Computed values

Calculations on UCrGa2 (P21/m) with r2SCAN yield a plasma frequency ωp of 0.99 eV, a Fermi velocity vF (rms) of 1.44 ×10⁵ m/s, a resistivity–mean free path product (ρλ) of 78.4 ×10⁻¹⁶ Ω m², an ωp,min of 0.74 eV, a max. plasma freq. of 1.26 eV and a ρλ product along the best axis of 53.2 ×10⁻¹⁶ Ω m². With r2SCAN, we obtain for NiPdVSe4 (Imma) a plasma frequency ωp of 2.46 eV, a Fermi velocity vF (rms) of 3.31 ×10⁵ m/s, a resistivity–mean free path product (ρλ) of 29.7 ×10⁻¹⁶ Ω m², an ωp,min of 2.30 eV, a max. plasma freq. of 2.66 eV and a ρλ product along the best axis of 24.4 ×10⁻¹⁶ Ω m². With r2SCAN, we obtain for ScAgZn4 (F-43m) a plasma frequency ωp of 4.93 eV, a Fermi velocity vF (rms) of 5.37 ×10⁵ m/s and a resistivity–mean free path product (ρλ) of 11.5 ×10⁻¹⁶ Ω m². Calculations on Sc2RhPt (P4/mmm) with r2SCAN yield a plasma frequency ωp of 5.97 eV, a Fermi velocity vF (rms) of 6.91 ×10⁵ m/s, a resistivity–mean free path product (ρλ) of 10.3 ×10⁻¹⁶ Ω m², an ωp,min of 5.44 eV, a max. plasma freq. of 6.91 eV and a ρλ product along the best axis of 8.11 ×10⁻¹⁶ Ω m². With r2SCAN, we obtain for Ti4Cr2Ge3C3 (C2/c) a plasma frequency ωp of 1.81 eV, a Fermi velocity vF (rms) of 1.45 ×10⁵ m/s, a resistivity–mean free path product (ρλ) of 24.9 ×10⁻¹⁶ Ω m², an ωp,min of 1.45 eV, a max. plasma freq. of 1.99 eV and a ρλ product along the best axis of 21.2 ×10⁻¹⁶ Ω m². Calculations on Mg2Zr3Ag2 (Cmmm) with r2SCAN yield a plasma frequency ωp of 3.70 eV, a Fermi velocity vF (rms) of 4.34 ×10⁵ m/s, a resistivity–mean free path product (ρλ) of 17.3 ×10⁻¹⁶ Ω m², an ωp,min of 2.51 eV, a max. plasma freq. of 4.26 eV and a ρλ product along the best axis of 13.7 ×10⁻¹⁶ Ω m². With r2SCAN, we obtain for Gd3Ni2Rh2Si4 (Immm) a plasma frequency ωp of 2.39 eV, a Fermi velocity vF (rms) of 2.88 ×10⁵ m/s, a resistivity–mean free path product (ρλ) of 27.1 ×10⁻¹⁶ Ω m², an ωp,min of 2.35 eV, a max. plasma freq. of 2.43 eV and a ρλ product along the best axis of 25.5 ×10⁻¹⁶ Ω m². With r2SCAN, we obtain for YSc5Al6 (Immm) a plasma frequency ωp of 3.13 eV, a Fermi velocity vF (rms) of 4.59 ×10⁵ m/s, a resistivity–mean free path product (ρλ) of 25.1 ×10⁻¹⁶ Ω m², an ωp,min of 3.08 eV, a max. plasma freq. of 3.18 eV and a ρλ product along the best axis of 24.8 ×10⁻¹⁶ Ω m². Calculations on Ca8Sn2Ge (C2/m) with r2SCAN yield a plasma frequency ωp of 1.82 eV, a Fermi velocity vF (rms) of 2.85 ×10⁵ m/s, a resistivity–mean free path product (ρλ) of 46.4 ×10⁻¹⁶ Ω m², an ωp,min of 1.37 eV, a max. plasma freq. of 2.35 eV and a ρλ product along the best axis of 30.9 ×10⁻¹⁶ Ω m². With r2SCAN, we obtain for WCr2 (Fd-3m) a plasma frequency ωp of 3.51 eV, a Fermi velocity vF (rms) of 2.21 ×10⁵ m/s and a resistivity–mean free path product (ρλ) of 10.0 ×10⁻¹⁶ Ω m². With r2SCAN, we obtain for PdInIrO6 (P-31c) a plasma frequency ωp of 0.41 eV, a Fermi velocity vF (rms) of 0.59 ×10⁵ m/s, a resistivity–mean free path product (ρλ) of 209 ×10⁻¹⁶ Ω m², an ωp,min of 0.10 eV, a max. plasma freq. of 0.49 eV and a ρλ product along the best axis of 146 ×10⁻¹⁶ Ω m². With r2SCAN, we obtain for MgRu2Al3 (P4/mmm) a plasma frequency ωp of 4.36 eV, a Fermi velocity vF (rms) of 7.05 ×10⁵ m/s, a resistivity–mean free path product (ρλ) of 18.6 ×10⁻¹⁶ Ω m², an ωp,min of 3.47 eV, a max. plasma freq. of 4.74 eV and a ρλ product along the best axis of 15.8 ×10⁻¹⁶ Ω m². Calculations on Ni5CuGa3 (P6_3/mcm) with r2SCAN yield a plasma frequency ωp of 4.22 eV, a Fermi velocity vF (rms) of 3.96 ×10⁵ m/s, a resistivity–mean free path product (ρλ) of 12.1 ×10⁻¹⁶ Ω m², an ωp,min of 4.05 eV, a max. plasma freq. of 4.30 eV and a ρλ product along the best axis of 11.9 ×10⁻¹⁶ Ω m². With r2SCAN, we obtain for LiFe6Ge4 (R-3m) a plasma frequency ωp of 1.95 eV, a Fermi velocity vF (rms) of 2.37 ×10⁵ m/s, a resistivity–mean free path product (ρλ) of 34.5 ×10⁻¹⁶ Ω m², an ωp,min of 1.08 eV, a max. plasma freq. of 2.26 eV and a ρλ product along the best axis of 26.9 ×10⁻¹⁶ Ω m². With r2SCAN, we obtain for Y2Ni4RuGe3 (P-4m2) a plasma frequency ωp of 3.74 eV, a Fermi velocity vF (rms) of 3.91 ×10⁵ m/s, a resistivity–mean free path product (ρλ) of 14.4 ×10⁻¹⁶ Ω m², an ωp,min of 2.48 eV, a max. plasma freq. of 4.23 eV and a ρλ product along the best axis of 11.3 ×10⁻¹⁶ Ω m². With r2SCAN, we obtain for Au5Bi4 (I4/mmm) a plasma frequency ωp of 5.12 eV, a Fermi velocity vF (rms) of 8.86 ×10⁵ m/s, a resistivity–mean free path product (ρλ) of 17.2 ×10⁻¹⁶ Ω m², an ωp,min of 4.58 eV, a max. plasma freq. of 6.06 eV and a ρλ product along the best axis of 12.8 ×10⁻¹⁶ Ω m². With r2SCAN, we obtain for Mg2RhZn6 (P-3m1) a plasma frequency ωp of 5.60 eV, a Fermi velocity vF (rms) of 7.89 ×10⁵ m/s, a resistivity–mean free path product (ρλ) of 13.4 ×10⁻¹⁶ Ω m², an ωp,min of 5.23 eV, a max. plasma freq. of 6.27 eV and a ρλ product along the best axis of 11.0 ×10⁻¹⁶ Ω m². With r2SCAN, we obtain for La5Sc2Mg (I4mm) a plasma frequency ωp of 2.50 eV, a Fermi velocity vF (rms) of 2.85 ×10⁵ m/s, a resistivity–mean free path product (ρλ) of 24.3 ×10⁻¹⁶ Ω m², an ωp,min of 2.46 eV, a max. plasma freq. of 2.51 eV and a ρλ product along the best axis of 23.9 ×10⁻¹⁶ Ω m². With r2SCAN, we obtain for Ni2ZnAl2 (P-3m1) a plasma frequency ωp of 6.11 eV, a Fermi velocity vF (rms) of 7.10 ×10⁵ m/s, a resistivity–mean free path product (ρλ) of 9.57 ×10⁻¹⁶ Ω m², an ωp,min of 5.39 eV, a max. plasma freq. of 6.44 eV and a ρλ product along the best axis of 8.59 ×10⁻¹⁶ Ω m². With r2SCAN, we obtain for La12Ni6Si (Im-3) a plasma frequency ωp of 1.98 eV, a Fermi velocity vF (rms) of 2.00 ×10⁵ m/s and a resistivity–mean free path product (ρλ) of 27.5 ×10⁻¹⁶ Ω m². Calculations on Rh4Sb3As (Pm) with r2SCAN yield a plasma frequency ωp of 3.08 eV, a Fermi velocity vF (rms) of 4.06 ×10⁵ m/s, a resistivity–mean free path product (ρλ) of 23.8 ×10⁻¹⁶ Ω m², an ωp,min of 2.83 eV, a max. plasma freq. of 3.38 eV and a ρλ product along the best axis of 21.3 ×10⁻¹⁶ Ω m². With r2SCAN, we obtain for HfZrNi4 (F-43m) a plasma frequency ωp of 3.21 eV, a Fermi velocity vF (rms) of 2.60 ×10⁵ m/s and a resistivity–mean free path product (ρλ) of 13.1 ×10⁻¹⁶ Ω m². Calculations on Sc6AgGa5 (Cmmm) with r2SCAN yield a plasma frequency ωp of 2.57 eV, a Fermi velocity vF (rms) of 3.08 ×10⁵ m/s, a resistivity–mean free path product (ρλ) of 25.0 ×10⁻¹⁶ Ω m², an ωp,min of 2.43 eV, a max. plasma freq. of 2.69 eV and a ρλ product along the best axis of 23.7 ×10⁻¹⁶ Ω m². Calculations on InTiSe2 (P-6m2) with r2SCAN yield a plasma frequency ωp of 3.45 eV, a Fermi velocity vF (rms) of 4.54 ×10⁵ m/s, a resistivity–mean free path product (ρλ) of 23.2 ×10⁻¹⁶ Ω m², an ωp,min of 2.12 eV, a max. plasma freq. of 3.96 eV and a ρλ product along the best axis of 18.4 ×10⁻¹⁶ Ω m². Calculations on Ti2NbAu (P4/mmm) with r2SCAN yield a plasma frequency ωp of 5.02 eV, a Fermi velocity vF (rms) of 4.08 ×10⁵ m/s, a resistivity–mean free path product (ρλ) of 8.43 ×10⁻¹⁶ Ω m², an ωp,min of 4.06 eV, a max. plasma freq. of 5.44 eV and a ρλ product along the best axis of 7.25 ×10⁻¹⁶ Ω m². With r2SCAN+U, we obtain for CuMgO2 (Cmmm) a plasma frequency ωp of 0.88 eV, a Fermi velocity vF (rms) of 1.11 ×10⁵ m/s, a resistivity–mean free path product (ρλ) of 87.4 ×10⁻¹⁶ Ω m², an ωp,min of 0.21 eV, a max. plasma freq. of 1.18 eV and a ρλ product along the best axis of 48.5 ×10⁻¹⁶ Ω m². With r2SCAN, we obtain for La6NiIr2 (P2_1/c) a plasma frequency ωp of 1.98 eV, a Fermi velocity vF (rms) of 2.12 ×10⁵ m/s, a resistivity–mean free path product (ρλ) of 28.8 ×10⁻¹⁶ Ω m², an ωp,min of 1.82 eV, a max. plasma freq. of 2.09 eV and a ρλ product along the best axis of 25.7 ×10⁻¹⁶ Ω m². With r2SCAN, we obtain for BaSr2Sn6 (P6/mmm) a plasma frequency ωp of 4.21 eV, a Fermi velocity vF (rms) of 7.45 ×10⁵ m/s, a resistivity–mean free path product (ρλ) of 22.3 ×10⁻¹⁶ Ω m², an ωp,min of 3.11 eV, a max. plasma freq. of 4.66 eV and a ρλ product along the best axis of 19.4 ×10⁻¹⁶ Ω m². Calculations on CrFeGaC (P-3m1) with r2SCAN yield a plasma frequency ωp of 2.65 eV, a Fermi velocity vF (rms) of 4.79 ×10⁵ m/s, a resistivity–mean free path product (ρλ) of 36.1 ×10⁻¹⁶ Ω m², an ωp,min of 0.27 eV, a max. plasma freq. of 3.23 eV and a ρλ product along the best axis of 24.2 ×10⁻¹⁶ Ω m². Calculations on V3PtN (C2/m) with r2SCAN yield a plasma frequency ωp of 2.46 eV, a Fermi velocity vF (rms) of 1.92 ×10⁵ m/s, a resistivity–mean free path product (ρλ) of 17.0 ×10⁻¹⁶ Ω m², an ωp,min of 2.00 eV, a max. plasma freq. of 2.97 eV and a ρλ product along the best axis of 12.0 ×10⁻¹⁶ Ω m². With r2SCAN, we obtain for La3AgAu2 (P4/mmm) a plasma frequency ωp of 4.91 eV, a Fermi velocity vF (rms) of 5.88 ×10⁵ m/s, a resistivity–mean free path product (ρλ) of 12.7 ×10⁻¹⁶ Ω m², an ωp,min of 4.53 eV, a max. plasma freq. of 5.08 eV and a ρλ product along the best axis of 12.0 ×10⁻¹⁶ Ω m². With r2SCAN, we obtain for Hf4ZrMnSb2 (I4/mcm) a plasma frequency ωp of 2.95 eV, a Fermi velocity vF (rms) of 3.12 ×10⁵ m/s, a resistivity–mean free path product (ρλ) of 20.1 ×10⁻¹⁶ Ω m², an ωp,min of 2.24 eV, a max. plasma freq. of 4.01 eV and a ρλ product along the best axis of 12.4 ×10⁻¹⁶ Ω m².